Simulation summary

lime (calcium oxide), substitutional Ge on the O site, on 1 of 27 sublattice sites | rev-vdW-DF2 | total spin moment per cell: 1.999 Bohr magnetons | largest local magnetic moment (spin contribution): 0.680 Bohr magnetons
O1-nickel dioxide (P-3m1, no. 164), substitutional Be on the Ni site, on 1 of 9 sublattice sites | LDA+U | total spin moment per cell: 1.906 Bohr magnetons | largest local magnetic moment (spin contribution): 0.245 Bohr magnetons
TaNbO<sub>5</sub> (P2/m, no. 10), substitutional Cl on the O site (site 4 of 6), on 1 of 20 sublattice sites | r2SCAN | total spin moment per cell: 1 Bohr magnetons | largest local magnetic moment (spin contribution): 0.255 Bohr magnetons
Ga<sub>3</sub>Al<sub>4</sub>P<sub>7</sub> (R3, no. 146), neutral vacancy on the Ga sublattice, 28-site supercell | r2SCAN | total spin moment per cell: 3 Bohr magnetons | largest local magnetic moment (spin contribution): 0.387 Bohr magnetons
AgCu<sub>2</sub>PS<sub>4</sub> (Pmn2<sub>1</sub>, no. 31), substitutional Pb on the Cu site, on 1 of 8 sublattice sites | optB86b-vdW | total spin moment per cell: 0.997 Bohr magnetons | largest local magnetic moment (spin contribution): 0.181 Bohr magnetons
ordered InSe<sub>0.75</sub>S<sub>0.25</sub> (P6<sub>3</sub>mc, no. 186), substitutional As on the Se site (site 3 of 3), on 1 of 18 sublattice sites | LDA (remark: doubtful) | total spin moment per cell: 0.101 Bohr magnetons | largest local magnetic moment (spin contribution): 0.042 Bohr magnetons
Y<sub>2</sub>OS<sub>2</sub> (P2<sub>1</sub>/c, no. 14), substitutional Br on the S site (5-fold site), on 1 of 16 sublattice sites | r2SCAN | total spin moment per cell: 0.992 Bohr magnetons | largest local magnetic moment (spin contribution): 0.057 Bohr magnetons
TaWMo<sub>3</sub>N<sub>5</sub> (P3m1, no. 156), substitutional Cr on the W site, on 1 of 4 sublattice sites | r2SCAN (remark: doubtful) | total spin moment per cell: 2.179 Bohr magnetons
Fr<sub>2</sub>BeSe<sub>2</sub> (Ibam, no. 72), substitutional Cu on the Be site, on 1 of 6 sublattice sites | r2SCAN | total spin moment per cell: 1 Bohr magnetons | largest local magnetic moment (spin contribution): 0.350 Bohr magnetons
geikielite (magnesium titanate) (R-3, no. 148), substitutional Rh on the Ti site, on 1 of 8 sublattice sites | MS1 | total spin moment per cell: 1 Bohr magnetons | largest local magnetic moment (spin contribution): 0.673 Bohr magnetons
AuAgC4N4 (P2/c), Hg substituting for Ag, 1 in 4 | r2SCAN+D4 | total spin moment per cell: 1 Bohr magnetons | largest local magnetic moment (spin contribution): 0.319 Bohr magnetons